| Formula | Symmetry | System | Theory | Remark | Result | measured |
|---|---|---|---|---|---|---|
| cubic Mn4Sr3Ge4 | I-43m | - | r2SCAN | - | E above hull 80 meV per atom; atomization energy per atom 3.54 eV atom⁻¹; D(EF) 0.15 per eV per atom; unrenormalised electronic heat capacity coefficient 3.8 mJ/(mol K²); D_calc 5.16 g/cm^3 | - |
| tetragonal Ga2AuAgTe4 | I-4 | - | r2SCAN+rVV10 | - | CV at 50 K 97.6 J/(mol K); CV at 100 K 154.4 J/(mol K); CV at 200 K 185.6 J/(mol K); CV at 298 K 192.8 J/(mol K); CV at 600 K 197.6 J/(mol K); CV at 1000 K 199.2 J/(mol K) | - |
| non-crystalline Nb11.6La11.3Zr10.3O66.7 | - | - | r2SCAN+rVV10 | a learned potential made the glass | S_vib(300 K) 2.56 k_B per atom; zero-point energy per atom 64.3 meV per atom | - |
| tetragonal InFe2Zr | P4/mmm | - | PBEsol+DMFT | - | Sommerfeld coefficient 33.044 mJ/(mol K²) | - |
| RhIr8 | - | thin film exposing the (100) face, about 8 Å thick ({110} on the underlying cubic axes), with Au for the outermost Ir | PBEsol+DMFT | - | Sommerfeld coefficient 33.651 mJ/(mol K²) | - |
| hexagonal Al2NiHf6 | P-62m | - | PBEsol+DMFT | - | Sommerfeld coefficient 21.888 mJ/(mol K²) | - |
| La4NiGa12 | Im-3m | - | r2SCAN | - | E above hull 137 meV per atom; atomization energy per atom 3.76 eV atom⁻¹; D(EF) 0.21 per eV per atom; unrenormalised electronic heat capacity coefficient 8.5 mJ/(mol K²); D_calc 6.93 g/cm^3 | - |
| orthorhombic AuMgO2 | Cmmm | - | r2SCAN | - | CV at 50 K 14.0 J/(mol K); CV at 100 K 34.0 J/(mol K); CV at 200 K 64.0 J/(mol K); CV at 298 K 79.2 J/(mol K); CV at 600 K 93.6 J/(mol K); CV at 1000 K 97.6 J/(mol K) | - |
| orthorhombic CuPSe2 | Pnma | - | r2SCAN | - | E above hull 60 meV per atom; atomization energy per atom 3.20 eV atom⁻¹; D(EF) 0.34 per eV per atom; unrenormalised electronic heat capacity coefficient 3.20 mJ/(mol K²); D_calc 4.59 g/cm^3 | - |
| tetragonal PdRhLaP2 | P4/nmm | - | r2SCAN | - | E above hull 102 meV per atom; atomization energy per atom 5.15 eV atom⁻¹; D(EF) 0.29 per eV per atom; unrenormalised electronic heat capacity coefficient 3.40 mJ/(mol K²); D_calc 7.78 g/cm^3 | - |
| LaAu10Al2 | Fmmm | - | r2SCAN | - | E above hull 15 meV per atom; atomization energy per atom 3.89 eV atom⁻¹; D(EF) 0.35 per eV per atom; unrenormalised electronic heat capacity coefficient 10.8 mJ/(mol K²); D_calc 14.59 g/cm^3; formation energy per atom including spin-orbit coupling -0.406 eV atom⁻¹ | - |
| hexagonal AuHf2C | P6_3/mmc | - | r2SCAN | - | E above hull 66 meV per atom; atomization energy per atom 6.72 eV atom⁻¹; D(EF) 0.74 per eV per atom; unrenormalised electronic heat capacity coefficient 7.00 mJ/(mol K²); D_calc 14.35 g/cm^3; formation energy per atom including spin-orbit coupling -0.794 eV atom⁻¹ | - |
| AsTe | P-3m1 | - | r2SCAN+rVV10 | - | E above hull 37 meV per atom; atomization energy per atom 2.75 eV atom⁻¹; D(EF) 0.04 per eV per atom; unrenormalised electronic heat capacity coefficient 0.20 mJ/(mol K²); D_calc 6.29 g/cm^3; formation energy per atom including spin-orbit coupling 0.034 eV atom⁻¹ | - |
| LuPu2O6 | Immm | - | r2SCAN | - | E above hull 0.0 meV per atom; atomization energy per atom 6.60 eV atom⁻¹; D(EF) 0.17 per eV per atom; unrenormalised electronic heat capacity coefficient 3.60 mJ/(mol K²); D_calc 11.24 g/cm^3; formation energy per atom including spin-orbit coupling -3.548 eV atom⁻¹ | - |
| trigonal MoWTe2Se2 | P3m1 | - | r2SCAN+rVV10 | - | vibrational entropy at 50 K 19.8 J/(mol K); vibrational entropy at 100 K 64.8 J/(mol K); vibrational entropy at 200 K 143.4 J/(mol K); vibrational entropy at 298 K 197.4 J/(mol K); vibrational entropy at 600 K 298.8 J/(mol K); vibrational entropy at 1000 K 374.4 J/(mol K) | - |
| CaMg2Sb2 | P-3m1 | at 8 GPa | PET-OMAD-S (machine-learned potential) | - | min. optical phonon freq. at Γ (imag. as negative) 94.11 cm⁻¹; direction-averaged CLTE at 300 K 9.529 ppm/°C; α⊥c(300 K) 4.121 ppm/°C; linear expansion coefficient α∥c at 300 K 20.34 ppm/°C; Gruneisen gamma at 300 K 1.290; isobaric heat capacity Cp at T = 300 K 116.60 J/(mol K) | - |
| tetragonal Al3CuLa | I4mm | - | r2SCAN | - | CV at 50 K 26.5 J/(mol K); CV at 100 K 67.0 J/(mol K); CV at 200 K 103.0 J/(mol K); CV at 298 K 114.0 J/(mol K); CV at 600 K 122.0 J/(mol K); CV at 1000 K 123.5 J/(mol K) | - |
| monoclinic Sn2Zn3Sr | C2/m | - | r2SCAN | - | E above hull 105 meV per atom; atomization energy per atom 2.37 eV atom⁻¹; D(EF) 0.26 per eV per atom; unrenormalised electronic heat capacity coefficient 3.72 mJ/(mol K²); D_calc 6.10 g/cm^3; formation energy per atom including spin-orbit coupling -0.244 eV atom⁻¹ | - |
| rhombohedral GaCu2CoSc4 | R-3m | - | PBEsol+DMFT | - | Sommerfeld coefficient 10.272 mJ/(mol K²) | - |
| Pd5Pb | R32 | - | PBEsol+DMFT | - | Sommerfeld coefficient 6.072 mJ/(mol K²) | - |
| tetragonal Ni2CuSi | P4/mmm | - | PBEsol+DMFT | - | Sommerfeld coefficient 6.340 mJ/(mol K²) | - |
| rhombohedral Fe2S3O12 | - | - | r2SCAN+U | - | CV at 50 K 46 J/(mol K); CV at 100 K 117 J/(mol K); CV at 200 K 211 J/(mol K); CV at 298 K 270 J/(mol K); CV at 600 K 360 J/(mol K); CV at 1000 K 398 J/(mol K) | heat capacity 265 J/(mol K) (298.15 K) |
| tetragonal Sn4Pd3IrSr2 | P-4m2 | - | r2SCAN | - | E above hull 18 meV per atom; atomization energy per atom 4.29 eV atom⁻¹; D(EF) 0.51 per eV per atom; unrenormalised electronic heat capacity coefficient 12.0 mJ/(mol K²); D_calc 8.41 g/cm^3; formation energy per atom including spin-orbit coupling -0.673 eV atom⁻¹ | - |
| orthorhombic NiLa5Te2 | Pbam | - | PBEsol+DMFT | - | Sommerfeld coefficient 31.784 mJ/(mol K²) | - |